TaNb2Mo5 (I4/mmm)
functional: r²SCAN+SOC
conventional cell volume (16 atoms): 262.5 Å³

HgCd4STe4 (R3m)
functional: GGA-PBEsol
unit cell volume (hexagonal axes): 967.0 Å³
number of atoms in the cell: 30

As1 Ga7 N2 P4 (R3m, rhombohedral)
functional: GFN1-xTB (tight binding)
unit-cell volume (hexagonal axes, Z = 3): 843.8 Å³
volume per atom: 20.09 Å³

K2 S1 Sb2 Se1 Te2 (P1, triclinic)
functional: GGA-PBEsol
unit cell volume: 274.6 Å³
number of formula units Z: 1

La17GdO24ICl5 (P1)
functional: r²SCAN
cell volume V (Z = 1): 975.8 Å³
volume per atom: 20.33 Å³

Ba2 Cr1 Mo1 O6 (P6<sub>3</sub>mc, hexagonal)
functional: r²SCAN
unit-cell volume: 269.0 Å³
number of formula units Z: 2

Ge1 S1 Se1 (Pc, monoclinic)
functional: PET-OMAD-S (machine-learned potential)
volume of the conventional unit cell: 300.9 Å³
number of formula units Z: 4

C4 Hf1 Ti4 (I4/m, tetragonal)
functional: r²SCAN+SOC
unit cell volume: 212.3 Å³
number of formula units Z: 2

C1 Ge1 Si5 Sn1 (Cm, monoclinic)
functional: GGA-PBEsol
cell volume V: 301.7 Å³
number of formula units Z: 2
volume per atom: 18.86 Å³

orthorhombic tridymite (SiO<sub>2</sub>) (C222<sub>1</sub>, orthorhombic)
functional: MACE-MPA-0+D3(BJ) (machine-learned potential)
volume of the conventional unit cell (24 atoms): 354.5 Å³

Ge3 Pb1 Si2 (Imm2, orthorhombic)
functional: PET-OMAD-S (machine-learned potential)
volume of the conventional unit cell (12 atoms): 289.3 Å³

Mo7 S13 (Pmma, orthorhombic)
functional: r²SCAN+D4
volume of the conventional unit cell (Z = 2): 744.4 Å³
volume per atom: 18.61 Å³

Ag2 Cs1 F6 Rb1 (I422, tetragonal)
functional: GGA-PBEsol
cell volume V: 336.1 Å³
number of formula units Z: 2

N2 Nb1 Ti1 (P-6m2, hexagonal)
functional: rSCAN
volume of the unit cell (Z = 1): 41.08 Å³

Cd5 S2 Se4 Sn1 (C2/m, monoclinic)
functional: r²SCAN
volume of the unit cell (Z = 2): 548.7 Å³

In1 K1 Mg2 S4 (I-42m, tetragonal)
functional: r²SCAN+D4
unit cell volume: 394.5 Å³
number of atoms in the cell: 16
volume per atom: 24.66 Å³

C4 S6 (P-1, triclinic)
functional: r²SCAN+D4
cell volume V: 192.1 Å³
number of atoms in the cell: 10

Br1 Cl2 Cs3 (Immm, orthorhombic)
functional: GGA-PBEsol
conventional cell volume (Z = 2): 515.1 Å³
volume per atom: 42.92 Å³

In2ZrSe3 (P21/m)
functional: r²SCAN+rVV10
volume of the conventional unit cell (Z = 2): 326.3 Å³

KNaAl2Bi2Sb6 (Pmn21)
functional: r²SCAN+rVV10
volume of the unit cell: 771.6 Å³
number of formula units Z: 2
volume per atom: 32.15 Å³

C2 Hf1 N4 (I4/mmm, tetragonal)
functional: HSE
cell volume V: 153.3 Å³
number of atoms in the cell: 14

Ba4SrCaN2Bi2 (Cmmm)
functional: AM05
unit cell volume: 617.0 Å³
number of atoms in the cell: 20

Ga5 In1 Sb6 (P3m1, trigonal)
functional: r²SCAN+D3(BJ)+SOC
unit cell volume: 353.3 Å³
number of formula units Z: 1

gamma-Ni
functional: DFT-LDA
cell volume V (4 atoms): 40.12 Å³